We ran DFT (PBEsol) on Fe1 Rh1 Zr2 (space group No. 65) (remark: another spin order may be lower) and found that its total magnetic moment per formula unit is 0.72 μB.

When Na2H2SeS (space group Pmc21) is calculated with DFT (r2SCAN), the total magnetic moment per formula unit is 0.00 μB.

When Au1 Ca1 Cd1 (space group No. 62) is calculated with DFT (r2SCAN), the total magnetic moment per formula unit is 0.00 μB.

We ran r2SCAN+rVV10 on Na2 S1 (space group No. 189) and found that its total magnetic moment per formula unit is 0.00 μB.

When F3 Ti1 (space group No. 221) is calculated with DFT (PBEsol), the total magnetic moment per formula unit is 1.0 μB.

When Zn2AuSbO6 (space group P42/mmc) is calculated with r2SCAN+rVV10, the total magnetic moment per formula unit is 0.00 μB.

We ran DFT (LDA) on Br5 Ca1 Cl1 Mn1 (space group No. 1) (remark: another spin order may be lower) and found that its total magnetic moment per formula unit is 3.00 μB.

When Cs1 Lu3 O5 (space group No. 12) is calculated with r2SCANh, the total magnetic moment per formula unit is 0.00 μB.